DFT results

| Compound | Space group | System | Method | Result |
|---|---|---|---|---|
| Li3ScRh2O6 | C2/m | - | r2SCAN meta-GGA | minimum lithium–oxygen bond distance d<sub>min</sub> 2.02 Å; minimum rhodium–oxygen bond distance d<sub>min</sub> 2.05 Å; minimum scandium–oxygen bond distance d<sub>min</sub> 2.10 Å |
| Tl<sub>2</sub>Ni(H<sub>2</sub>P<sub>2</sub>O<sub>7</sub>)<sub>2</sub>·2H<sub>2</sub>O | P-1 | 300 K | r²SCAN+U+rVV10 | cutoff frequency for 50% of the phonon heat transport 40 cm⁻¹; cutoff frequency for 90% of the phonon heat transport 337 cm⁻¹ |
| Al<sub>12</sub>Co<sub>7</sub> | P-1 | - | r2SCAN meta-GGA | bulk modulus 152 GPa |
| 3R-CaGe<sub>2</sub> | R-3m | - | r2SCAN meta-GGA | vibrational free energy F<sub>vib</sub> at T = 50 K 30 meV per atom; vibrational free energy F<sub>vib</sub> at T = 100 K 27 meV per atom; vibrational free energy F<sub>vib</sub> at T = 200 K 8 meV per atom; vibrational free energy F<sub>vib</sub> at T = 298 K -21 meV per atom; vibrational free energy F<sub>vib</sub> at T = 600 K -155 meV per atom; vibrational free energy F<sub>vib</sub> at T = 1000 K -391 meV per atom |
| Sc<sub>2</sub>TeO<sub>6</sub> | P321 | - | r2SCAN meta-GGA | calculated lowest direct bandgap 3.83 eV |
| Na<sub>2</sub>RbP | Pmmn | - | r2SCAN meta-GGA | cell volume per atom 29.8 A^3/atom |
| Ti<sub>4</sub>BaO<sub>9</sub> | Pmmn | - | HSE06 hybrid DFT | calculated lowest direct bandgap 4.74 eV |
| CdSiP<sub>2</sub> | I-42d | Cd<sub>P</sub> center | r²SCAN with HSE06 band edges | unpaired-electron count n<sub>unp</sub> at a net charge of +2 1; unpaired-electron count n<sub>unp</sub> at a net charge of +1 0.00; unpaired-electron count n<sub>unp</sub> at a net charge of 0 1; unpaired-electron count n<sub>unp</sub> at a net charge of -1 0.00 |
| Rb<sub>2</sub>POF<sub>5</sub> | I4mm | - | r2SCAN meta-GGA | conduction-band effective mass 0.57 mₑ |
| PtSe<sub>2</sub>O<sub>6</sub> | Pa-3 | - | r2SCAN meta-GGA | calculated band-gap energy 1.38 eV |
| MnNaSe<sub>2</sub> | I-4m2 | - | DFT-LDA | total magnetic moment per atom 1.00 Bohr magnetons per atom |
| CoICl | Pna2<sub>1</sub> | - | r²SCAN+U+rVV10 | critical temperature for antiferromagnetic order 65 K; molecular-field ordering temperature 102 K; θ<sub>CW</sub> -108 K; bandwidth of spin-wave excitations 18 meV; maximum magnon velocity 6.8 km s⁻¹ |